Calculated properties

C4H8Br2O2Zn (space group P21/c) | r2SCAN+rVV10 | field gradient Vzz (Zn): -5.25 ×10²¹ V/m² | field gradient's asymmetry (Zn): 0.97 | quadrupole coupling size (Zn): 15.5 MHz | highest NQR line (Zn): 4.12 MHz
Br6 In2 Mn1 Pb1 (space group P21/c) | r2SCAN+U+rVV10 | field gradient Vzz (Pb): 4.29 ×10²¹ V/m² | field gradient's asymmetry (Pb): 0.90 | field gradient Vzz (Mn): -0.46 ×10²¹ V/m² | field gradient's asymmetry (Mn): 0.78 | quadrupole coupling size (Mn): 3.66 MHz | highest NQR line (Mn): 1.00 MHz
Am1 Mn1 O6 Ra1 Sr1 (space group F-43m) | r2SCAN+U | field gradient Vzz (Mn): -2.14 ×10²¹ V/m² | field gradient's asymmetry (Mn): 0.00 | quadrupole coupling size (Mn): 17.1 MHz | highest NQR line (Mn): 5.13 MHz | field gradient Vzz (O): 7.44 ×10²¹ V/m² | field gradient's asymmetry (O): 0.32
Cu1 Sn1 Y1 (space group Pnma) | r2SCAN | field gradient Vzz (Sn): 6.00 ×10²¹ V/m² | field gradient's asymmetry (Sn): 0.26
Cu4 Ni15 Ta1 (space group P4/mmm) | r2SCAN | field gradient Vzz (Ta): -1.06 ×10²¹ V/m² | field gradient's asymmetry (Ta): 0.00 | quadrupole coupling size (Ta): 80.9 MHz | highest NQR line (Ta): 17.3 MHz
RaCl2·2H2O (space group P21/c) | r2SCAN | field gradient Vzz (Ra): -11.6 ×10²¹ V/m² | field gradient's asymmetry (Ra): 0.89
WO2(TeO3) (space group Cc) | r2SCAN | field gradient Vzz (W): -27.9 ×10²¹ V/m² | field gradient's asymmetry (W): 0.48 | field gradient Vzz (Te): -45.4 ×10²¹ V/m² | field gradient's asymmetry (Te): 0.27
C4H14Cl4N2Sn (space group P21/c) | r2SCAN+rVV10 | field gradient Vzz (N): -3.99 ×10²¹ V/m² | field gradient's asymmetry (N): 0.44 | quadrupole coupling size (N): 1.97 MHz | highest NQR line (N): 1.70 MHz | field gradient Vzz (Sn): -3.87 ×10²¹ V/m² | field gradient's asymmetry (Sn): 0.91
Ba1 In1 Ni1 (space group C2/m) | r2SCAN | field gradient Vzz (Ba): -5.24 ×10²¹ V/m² | field gradient's asymmetry (Ba): 0.20 | quadrupole coupling size (Ba): 29.9 MHz | highest NQR line (Ba): 15.0 MHz | field gradient Vzz (Ni): 2.78 ×10²¹ V/m² | field gradient's asymmetry (Ni): 0.03
C12H15NOS (space group P-1) | r2SCAN+rVV10 | field gradient Vzz (O): -15.4 ×10²¹ V/m² | field gradient's asymmetry (O): 0.15 | quadrupole coupling size (O): 9.54 MHz | highest NQR line (O): 2.85 MHz | field gradient Vzz (N): -6.36 ×10²¹ V/m² | field gradient's asymmetry (N): 0.61
KGaUBr6 (space group P-31c) | r2SCAN+U | field gradient Vzz (K): 0.23 ×10²¹ V/m² | field gradient's asymmetry (K): 0.00 | quadrupole coupling size (K): 0.332 MHz | highest NQR line (K): 0.166 MHz | field gradient Vzz (Ga): 0.50 ×10²¹ V/m² | field gradient's asymmetry (Ga): 0.00
Au2 Ca5 Pd1 (space group Pbam) | r2SCAN | field gradient Vzz (Pd): -7.25 ×10²¹ V/m² | field gradient's asymmetry (Pd): 0.51 | quadrupole coupling size (Pd): 116 MHz | highest NQR line (Pd): 33.2 MHz
Cl6 Na1 Tl3 (space group P21/c) | r2SCAN+rVV10 | field gradient Vzz (Na): -0.157 ×10²¹ V/m² | field gradient's asymmetry (Na): 0.76 | quadrupole coupling size (Na): 0.395 MHz | highest NQR line (Na): 0.215 MHz
Ca2 N1 P1 Zn1 (space group P21/m) | r2SCAN | field gradient Vzz (Zn): 16.0 ×10²¹ V/m² | field gradient's asymmetry (Zn): 0.50 | quadrupole coupling size (Zn): 47.3 MHz | highest NQR line (Zn): 13.6 MHz | field gradient Vzz (P): 0.62 ×10²¹ V/m² | field gradient's asymmetry (P): 0.63
La5Zr2S12 (space group C2/m) | r2SCAN+rVV10 | field gradient Vzz (Zr): 1.11 ×10²¹ V/m² | field gradient's asymmetry (Zr): 0.77 | quadrupole coupling size (Zr): 4.71 MHz | highest NQR line (Zr): 1.29 MHz
F6 K2 Mn1 Sr1 (space group P21/c) | r2SCAN+U | field gradient Vzz (K): -1.27 ×10²¹ V/m² | field gradient's asymmetry (K): 0.31 | quadrupole coupling size (K): 1.85 MHz | highest NQR line (K): 0.942 MHz | field gradient Vzz (Sr): 1.35 ×10²¹ V/m² | field gradient's asymmetry (Sr): 0.37
La1 O5 Si1 Ti1 (space group C2/c) | r2SCAN+U | field gradient Vzz (La): 23.8 ×10²¹ V/m² | field gradient's asymmetry (La): 0.46 | quadrupole coupling size (La): 118 MHz | highest NQR line (La): 24.8 MHz | field gradient Vzz (Ti): -4.73 ×10²¹ V/m² | field gradient's asymmetry (Ti): 0.09
Ag1 Mg4 Sc1 (space group P4/mmm) | r2SCAN | field gradient Vzz (Sc): 1.51 ×10²¹ V/m² | field gradient's asymmetry (Sc): 0.00 | quadrupole coupling size (Sc): 8.05 MHz | highest NQR line (Sc): 1.72 MHz | field gradient Vzz (Ag): -0.70 ×10²¹ V/m² | field gradient's asymmetry (Ag): 0.00
Ba3 Ir1 Li1 O6 (space group C2/c) | r2SCAN | field gradient Vzz (Li): -0.142 ×10²¹ V/m² | field gradient's asymmetry (Li): 0.83 | quadrupole coupling size (Li): 0.138 MHz | highest NQR line (Li): 0.076 MHz
Al1 N1 Zr3 (space group Cmcm) | r2SCAN | field gradient Vzz (Al): 2.77 ×10²¹ V/m² | field gradient's asymmetry (Al): 0.62 | quadrupole coupling size (Al): 9.82 MHz | highest NQR line (Al): 2.77 MHz | field gradient Vzz (N): -0.48 ×10²¹ V/m² | field gradient's asymmetry (N): 0.10
As2 Ba1 Ni4 (space group R-3m) | r2SCAN | field gradient Vzz (Ba): -11.5 ×10²¹ V/m² | field gradient's asymmetry (Ba): 0.00 | quadrupole coupling size (Ba): 65.4 MHz | highest NQR line (Ba): 32.7 MHz | field gradient Vzz (As): -7.07 ×10²¹ V/m² | field gradient's asymmetry (As): 0.00
Ni6 Si1 Zn5 (space group Immm) | r2SCAN | field gradient Vzz (Si): -0.92 ×10²¹ V/m² | field gradient's asymmetry (Si): 0.51
O4 Ra2 Th1 (space group Pbam) | r2SCAN | field gradient Vzz (Ra): -30.1 ×10²¹ V/m² | field gradient's asymmetry (Ra): 0.07 | field gradient Vzz (Th): 54.1 ×10²¹ V/m² | field gradient's asymmetry (Th): 0.04 | quadrupole coupling size (Th): 4065 MHz | highest NQR line (Th): 1219 MHz
Ag2 Br8 Tc1 Tl1 (space group P-1) | r2SCAN+rVV10 | field gradient Vzz (Tl): 18.3 ×10²¹ V/m² | field gradient's asymmetry (Tl): 0.77 | field gradient Vzz (Ag): -6.11 ×10²¹ V/m² | field gradient's asymmetry (Ag): 0.52 | field gradient Vzz (Tc): 3.46 ×10²¹ V/m² | field gradient's asymmetry (Tc): 0.22
Ge1 Rh1 Zr2 (space group Pmc21) | r2SCAN | field gradient Vzz (Rh): 5.56 ×10²¹ V/m² | field gradient's asymmetry (Rh): 0.56 | field gradient Vzz (Ge): 1.94 ×10²¹ V/m² | field gradient's asymmetry (Ge): 0.45 | quadrupole coupling size (Ge): 9.21 MHz | highest NQR line (Ge): 1.51 MHz
Ge4 Ir4 Sr3 (space group I-43m) | r2SCAN | field gradient Vzz (Sr): -16.1 ×10²¹ V/m² | field gradient's asymmetry (Sr): 0.00 | quadrupole coupling size (Sr): 119 MHz | highest NQR line (Sr): 19.8 MHz | field gradient Vzz (Ge): -11.3 ×10²¹ V/m² | field gradient's asymmetry (Ge): 0.00
CaCuScSe3 (space group Cmcm) | r2SCAN | field gradient Vzz (Ca): -1.18 ×10²¹ V/m² | field gradient's asymmetry (Ca): 0.87 | quadrupole coupling size (Ca): 1.17 MHz | highest NQR line (Ca): 0.230 MHz | field gradient Vzz (Cu): 0.98 ×10²¹ V/m² | field gradient's asymmetry (Cu): 0.13
CsBiZnSe3 (space group P21/m) | r2SCAN+rVV10 | field gradient Vzz (Cs): -5.27 ×10²¹ V/m² | field gradient's asymmetry (Cs): 0.92 | quadrupole coupling size (Cs): 0.437 MHz | highest NQR line (Cs): 0.085 MHz | field gradient Vzz (Bi): -7.11 ×10²¹ V/m² | field gradient's asymmetry (Bi): 0.32
Ge1 Ni2 Sn1 (space group Pbcm) | r2SCAN | field gradient Vzz (Sn): 7.43 ×10²¹ V/m² | field gradient's asymmetry (Sn): 0.90 | field gradient Vzz (Ge): -8.03 ×10²¹ V/m² | field gradient's asymmetry (Ge): 0.19 | quadrupole coupling size (Ge): 38.1 MHz | highest NQR line (Ge): 6.33 MHz
F1 O1 Tl3 (space group P21/m) | r2SCAN+rVV10 | field gradient Vzz (O): -1.97 ×10²¹ V/m² | field gradient's asymmetry (O): 0.85 | quadrupole coupling size (O): 1.22 MHz | highest NQR line (O): 0.330 MHz | field gradient Vzz (F): 2.08 ×10²¹ V/m² | field gradient's asymmetry (F): 0.24
Ni1 Se4 Sn1 (space group C2/m) | r2SCAN+rVV10 | field gradient Vzz (Ni): -1.66 ×10²¹ V/m² | field gradient's asymmetry (Ni): 0.37 | quadrupole coupling size (Ni): 6.51 MHz | highest NQR line (Ni): 3.33 MHz | field gradient Vzz (Sn): -2.54 ×10²¹ V/m² | field gradient's asymmetry (Sn): 0.32
LaPdSiN (space group P4/nmm) | r2SCAN | field gradient Vzz (N): -1.43 ×10²¹ V/m² | field gradient's asymmetry (N): 0.00 | quadrupole coupling size (N): 0.707 MHz | highest NQR line (N): 0.530 MHz